crystal & space group & system & theory & remark & result & observed \\
\hline
Cu$_{2}$CdSnTe$_{2}$Se$_{2}$ & Fmm2, #42 & - & r2SCAN+rVV10 & - & Cu-projected ⟨ω$_{ph}$⟩ 118 cm-1; Cd-projected ⟨ω$_{ph}$⟩ 96 cm-1; Sn-projected ⟨ω$_{ph}$⟩ 132 cm-1; Te-projected ⟨ω$_{ph}$⟩ 116 cm-1; Se-projected ⟨ω$_{ph}$⟩ 147 cm-1 & - \\
YAu$_{2}$Al$_{4}$Si & P4/nmm, #129 & neutral silicon on the gold site (5-fold site), 32-atom supercell & r2SCAN+SOC & - & D(E) averaged from about 0.4 eV below to about 0.4 eV above E$_{F}$ 0.264 states/eV per atom & - \\
BiZn$_{2}$O$_{2}$(PO$_{4}$) & Pnma, #62 & - & DFT (r2SCAN) & - & calculated E$_{gap}$ 3.41 eV & - \\
W$_{2}$Ir$_{3}$Co$_{3}$ & P$\bar{6}$m2, #187 & (11$\bar{2}$0) plane strained biaxially by +1.5% & DFT (r2SCAN) & - & D(E) averaged from about 0.2 eV below to about 0.2 eV above E$_{F}$ 0.426 states/eV per atom; spin polarisation in the vicinity of the Fermi level 0.05 %; largest atomic spin magnetic moment 1.399 μB & - \\
Ba$_{3}$Al$_{2}$Sn$_{2}$ (100) surface & Immm, #71 & film 11.4 angstroms in thickness & DFT (r2SCAN) & - & D(E) averaged from about 0.2 eV below to about 0.2 eV above E$_{F}$ 0.857 states/eV per atom & - \\
TlNiOs2O8 & P-3 & - & hybrid DFT (HSE06) & - & calculated single-spin-channel band gap 4.03 eV & - \\
Rb$_{2}$CaH$_{4}$ & I4/mmm, #139 & hole transport & HSE06 + SOC & - & Seebeck coefficient (1e+18 cm⁻³ doping, 900 K) 812 μV/K; Seebeck coefficient (1e+19 cm⁻³ doping, 900 K) 614 μV/K; Seebeck coefficient (1e+20 cm⁻³ doping, 900 K) 415 μV/K; Seebeck coefficient (1e+21 cm⁻³ doping, 900 K) 218 μV/K & - \\
α-Al$_{2}$O$_{3}$ & R$\bar{3}$c, #167 & - & DFT (r2SCAN) & - & occupation n_3p per Al atom 0.7; occupied Al 3p band center relative to the valence band maximum -3.72 eV; occupation n_2p per O atom 5.2; occupied O 2p band center relative to the valence band maximum -2.50 eV & - \\
ScAlBr$_{6}$ & R3, #146 & temperature: 300 & r2SCAN+rVV10 & - & lattice thermal conductivity κ$_{L}$ in the c direction at room temperature from the phonon BTE with the r2SCAN functional 0.67 W/(m K) & - \\
PbMgF$_{6}$ & R$\bar{3}$, #148 & at T = 300 K & DFT (r2SCAN) & - & wavenumber below which vibrational modes carry 50% of the heat current 48 cm-1; wavenumber below which vibrational modes carry 90% of the heat current 134 cm-1 & - \\
Na2PdO2 & Immm & Na vacancy & r2SCAN with HSE06 band edges & further charges may be stable & unpaired electron number in the q = 0 state 1; unpaired electron number in the q = -1 state 0.00 & - \\
Sr$_{2}$HgF$_{8}$ & Immm, #71 & - & hybrid DFT (HSE06) & - & calculated smallest direct band-gap energy E$_{g}$,dir 0.88 eV; calculated E$_{g}$ (with SOC) 0.95 eV; calculated minimum vertical band gap in the presence of SOC 1.00 eV & - \\
OSSb$_2$Se & No. 12 & - & hybrid DFT (HSE06) & - & calculated smallest direct band-gap energy E$_{g}$,dir 1.64 eV; calculated E$_{g}$ (with SOC) 1.57 eV; calculated minimum vertical band gap in the presence of SOC 1.57 eV & - \\
Mn$_{5}$Co$_{6}$Si & Immm, #71 & - & PBEsol+DMFT & - & largest persistent d-electron local moment in the paramagnet 3.229 μB; maximum instantaneous local moment of a d shell 3.458 μB & - \\
Na$_{3}$TbBi$_{2}$Se$_{6}$ & C2/m, #12 & - & r2SCAN+rVV10 shifted to the HSE06 gap & - & n(589 nm, E ⊥ ab) 2.99; a-axis refractive index at 589 nm 3.35; refractive index for 589 nm light polarised parallel to the b-axis 3.36 & - \\
Zn$_{2}$(BO$_{3}$)(OH) & P2$_{1}$, #4 & - & DFT (r2SCAN) & - & Zn root mean square displacement (1D RMSD) at 298 K 0.108 Å; H root mean square displacement (1D RMSD) at 298 K 0.173 Å; B root mean square displacement (1D RMSD) at 298 K 0.100 Å; O root mean square displacement (1D RMSD) at 298 K 0.119 Å & - \\
LaSF & P4/nmm & - & DFT (r2SCAN) & - & D$_{calc}$ 5.50 g/cm³; energy relative to competing phases -42 meV/atom; cohesion energy 6.05 eV/atom & density 5.54 g/cm³ (tetragonal PbFCl type, 298 K, directly measured, not X-ray) \\
C4H14N2O16Se6Zn2 & P-1 & - & r2SCAN+rVV10 & - & electron effective mass m* 2.20 m₀ & - \\
Ba$_{3}$La$_{2}$Ti$_{2}$Nb$_{2}$O$_{15}$ & P$\bar{3}$m1, #164 & - & DFT (r2SCAN) & - & electron effective mass m* 1.90 m₀ & - \\
YMn4B & P6/mmm & - & DFT (r2SCAN) & - & atomic volume 14.6 Å3/atom & - \\
Ag$_{2}$TiNbS$_{4}$ & Pmmn, #59 & - & r2SCAN+rVV10 & - & D$_{calc}$ 5.34 g/cm³; energy relative to competing phases 61 meV/atom; cohesion energy 4.77 eV/atom & - \\
Y$_{3}$CuSiS$_{7}$ & P6$_{3}$, #173 & chromium on the copper site & r2SCAN with HSE06 band edges & further charges may be stable & zero-phonon line (ZPL) for hole capture at q = +1 1.50 eV; Franck–Condon relaxation energy on hole trapping by the +1 charge state 0.64 eV; average phonon energy ⟨ħω⟩ for hole trapping at a defect of charge +1 26 meV; lower-bound Huang-Rhys factor for capture of a hole by the defect with charge +1 24.7; classical barrier ΔE$_{b}$ for non-radiative hole capture in the +1 charge state 0.29 eV; luminescence band maximum for radiative capture of a hole by the defect with charge +1 0.86 eV & - \\
monoclinic Cu2SiS3 & Cc & interstitial Cu & r2SCAN with HSE06 band edges & - & (+/-) thermodynamic transition level above the valence band edge 1.76 eV; (+/-) thermodynamic transition level below the conduction band edge 0.69 eV & - \\
YScRhPd & Imm2 & - & DFT (r2SCAN) & - & atomic volume 19.0 Å3/atom & - \\